Simulation summary

Calculations on holes in ZrBa2Se2S2 in #139 with HSE06 with spin–orbit coupling yield a thermopower at 600 K for a doping level of 1e+18 cm⁻³ of 663 μV K⁻¹, a thermopower at 600 K for a doping level of 1e+19 cm⁻³ of 466 μV K⁻¹, a thermopower at 600 K for a doping level of 1e+20 cm⁻³ of 281 μV K⁻¹ and a thermopower at 600 K for a doping level of 1e+21 cm⁻³ of 124 μV K⁻¹.
Calculations on Na3SbS4 in #215 with DFT (PBEsol) (remark: doubtful) yield a harmonic mean of the directional hole effective masses of 2.630 m₀.
Calculations on ferroelectric orthorhombic HfO2 (100) covered by tetragonal Ag2BaGeS4 (001) with r2SCAN+rVV10 with HSE06 band edges yield a band offset VBM(film) − VBM(substrate) of 3.03 eV and a band offset CBM(film) − CBM(substrate) of -1.38 eV.
Calculations on Ag2PdMg in #123 with DFT (r2SCAN) yield an enthalpy of formation of -0.32 eV/atom.
Calculations on NiTa2H3 in #227 with DFT (r2SCAN) yield a K_0 of 188 GPa.
With r2SCAN+U, we obtain for Cu2BaO4 in #69 an enthalpy of formation of -1.42 eV/atom.
Calculations on CaP4O11 in #14 with DFT (r2SCAN) yield an average net Bader charge per Ca atom of 1.71 e, an average net Bader charge per P atom of 3.87 e and an average net Bader charge per O atom of -1.56 e.
With DFT (r2SCAN), we obtain for the (001) surface of Ga2Rh4FeY in #123 (terminated by half a plane of YGa over 2 Rh) a workfunction of 2.72 eV.
With r2SCAN+rVV10, we obtain for tetragonal InGaSb2 (001) [zincblende (100)] covered by cubic KCl (100) a work of separation of 0.314 J/m2, a shortest nearest-neighbor distance across the interface of 2.96 Å and an interface dipole Δ of -1.08 eV.
Calculations on In2Fe3S2 in #166 with DFT (r2SCAN) yield a K_0 of 58 GPa.
Calculations on Sn2Ti5C3 in #166 with r2SCAN+rVV10 yield a K_0 of 165 GPa.
Calculations on Gd2GeO5 in #14 with DFT (r2SCAN) yield a single-crystal elastic constant C11 of 198 GPa, a single-crystal elastic constant C12 of 107 GPa, a single-crystal elastic constant C13 of 53.6 GPa, a single-crystal elastic constant C22 of 244 GPa, a single-crystal elastic constant C23 of 90.2 GPa and a single-crystal elastic constant C33 of 184 GPa.
Calculations on Al2Ir2La in #139 with MACE-MPA-0 (machine-learned potential) yield a lowest q = 0 optical phonon frequency ν_opt (minus sign if imaginary) of 79.14 1/cm.
With DFT (PBEsol), we obtain for CrTlTe2 in #164 a plasma energy of the carriers of each spin of 1.3 eV, a per-spin electronic density of states D(E_F) of 0.13 per eV per atom, a λ_ep in each spin channel of 0.39 and an electron–phonon transport coupling constant λ_tr for carriers of either spin of 0.41.
Calculations on Ir2GaO6 in #150 with DFT (r2SCAN) yield a shear modulus G of 114 GPa and a Young's modulus (Y) of 297 GPa.
Calculations on Pd2Ca2As in #71 with DFT (r2SCAN) yield a Ca 3d PDOS at E_F (states/eV/Ca atom) of 0.14, a Pd 4d PDOS at E_F (states/eV/Pd atom) of 0.14, an As 4s PDOS at E_F (states/eV/As atom) of 0.014 and an As 4p PDOS at E_F (states/eV/As atom) of 0.32.